r2SCAN with HSE06 band edges run on 10H-ZnS, aluminum at the zinc position (Al_Zn), 2a site at x = 0, y = 0, z = 0.2, growth conditions giving the lowest defect formation energy finished: formation energy (charge +1, Fermi level at VBM) = -2.04 eV, formation energy (charge 0, Fermi level at VBM) = 1.30 eV, formation energy (charge -1, Fermi level at VBM) = 5.17 eV
r²SCAN run on SiO2 (space group R-3c) finished: magnetic moment = 0.00 μ_B/atom